Calculated properties

r2SCAN meta-GGA predicts that the 189Os Mössbauer spectrum of K2PuOs3O12 (space group C2) has a site-averaged isomer shift δ_IS referenced to a ¹⁸⁹Ir source of -0.66 mm/s. r2SCAN meta-GGA predicts that Ir2YO6 (space group P-31m, #162) has a band gap pressure coefficient of -0.7 meV/GPa, a calculated band gap volume deformation potential of 0.11 eV, a calculated change in the smallest direct energy gap per unit volumetric strain of -0.82 eV, a slope of ln(magnetic moment) vs. ln(volume) of 0.30 and a bulk modulus (K) of 157 GPa. PBE0 gives KSi2P3 (space group C2/c, #15) a calculated smallest direct gap of 2.47 eV. r2SCAN with HSE06 band edges predicts that a La-site vacancy in Ta3LaO9 (space group P2_1/m, #11) (under the most favorable growth conditions for the defect) (remark: By its imaginary polar vibration the perfect crystal would distort at 0 K, and these numbers are for the undistorted form) has a defect formation enthalpy with the Fermi energy at midgap of 1.74 eV. HSEsol gives YbLiSe2 (space group R-3m, #166) (same cell size and shape as LiYbS2) an effective mass of electrons of 0.31 m0. r2SCAN meta-GGA predicts that Ga2Co4Mn2C (space group I4/mmm, #139) has a position of the reflectivity dip of 740 nm and a R at the reflectance dip of 46 %. r2SCAN+rVV10 predicts that 2H-indium arsenide (T/K = 600) has a lattice thermal conductivity of 9.4 W/m-K, a lattice contribution to thermal conductivity in the isotopically pure limit of 9.4 W/m-K, a lattice thermal conductivity at a grain size of 100 nm of 4.2 W/m-K, a lattice thermal diffusivity of 6.5 mm²/s, an isochoric volumetric heat capacity of 1.45 MJ/(m³ K) and an anharmonic phonon linewidth as a percentage of phonon frequency (weighted by heat capacity) of 2.5. r2SCAN+rVV10 gives CuNi(CN)4 (copper tetracyanonickelate) (space group Cmcm, #63) an effective mass of electrons of 10.00 m0. DFT (PBEsol) predicts that Cd3MgS3Se (space group Pmmm, #47) has a volume of 19.9 Å³/atom. r2SCAN meta-GGA predicts that Zn4Ag5Mg (space group P4/mmm, #123) has an elastic tensor component C11 of 113 GPa, an elastic tensor component C12 of 88.3 GPa, an elastic tensor component C13 of 92.0 GPa, an elastic tensor component C33 of 105 GPa, an elastic tensor component C44 of 63.0 GPa and an elastic tensor component C66 of 58.9 GPa. r2SCAN meta-GGA predicts that Rh3Hf in contact with amorphous Al2O3 (remark: a learned potential made the glass; this method failed a lab check: effective work function on HfO₂) has an effective work function (EWF) of 4.355 eV. r2SCAN+rVV10 predicts that amorphous In35Zn26W20Sn19 oxide (remark: a learned potential made the glass; this method failed its lab check; its conductivities tend to be low) has a thermal conductivity (Allen-Feldman, 300 K) of 0.696 W/m-K and a thermal diffusivity coefficient at 300 K of 0.282 mm²/s. r2SCAN meta-GGA gives Mg4Ir7As6 (space group Im-3m) a shear modulus of 71.4 GPa, a Young's modulus E of 188 GPa, a Poisson's ratio of 0.32, a mass density of 11.8 g/cm³, a bulk modulus (K) of 173 GPa and a universal anisotropy factor A_U of 0.01. HSE06 hybrid DFT gives CeLaSe2F2 (space group P4mm, #99) a calculated electronic band gap of 1.88 eV. r2SCAN+rVV10 predicts that P-3m1 Ag2F(10-10) on R3m InGaZnO4(11-20) (remark: this method failed a lab check: work of separation) has an interfacial work of separation of 1.31 J/m^2. r2SCAN meta-GGA predicts that La3Ca2Ge3 (space group P6_3/mcm, #193) has an EFG V_zz (Ca) of 0.12 ×10²¹ V/m², a Ca quadrupolar asymmetry parameter η_Q of 0.12, an abs(C_Q) for Ca of 0.117 MHz, a highest nuclear quadrupole resonance frequency of calcium of 0.025 MHz, an EFG V_zz (La) of -8.25 ×10²¹ V/m² and a La quadrupolar asymmetry parameter η_Q of 0.50. r2SCAN meta-GGA predicts that YCrAs3 (space group Pmc21) has a calculated electronic band gap of 0.00 eV. r2SCAN meta-GGA predicts that Cu5Pd4Si (space group P-1, #2) has an average interband ε₂ between 800 and 2500 nm of 38. r2SCAN+rVV10 gives Pm-3m RuAl(110) on Pm-3n Mo3Ga(110) an interfacial work of separation of 5.05 J/m^2, a minimum interfacial distance of 2.49 angstrom and a contact potential of 0.876 eV. r2SCAN meta-GGA gives the (001) WY3B7 surface (space group Cmcm, #63) (terminated by B over B and YWB) a workfunction of 4.12 eV. r2SCAN meta-GGA predicts that Cu8Pd (space group I4/mmm, #139) (remark: doubtful: the k-mesh, or the interpolation on it, may be too coarse) has an average DOS within approximately ±0.2 eV of the Fermi level of 0.282 states/eV per atom. r2SCAN+rVV10 gives Y2MgTe3 (space group R-3c) an ε_2^inter(3 eV) of 4.8 and an ε_2^inter(5 eV) of 9.5. r2SCAN with HSE06 band edges predicts that a substitutional Al impurity at the Si site in clinopyroxene zinc metasilicate (space group C2/c, #15) (remark: further charges may be stable) has a luminescence band width at 300 K for capture of an electron by the defect with charge 0 of 0.69 eV. r2SCAN meta-GGA gives CoFe4Ni3 (space group C2) an average Co-site bond length (12 nearest neighbors) of 2.524 angstrom.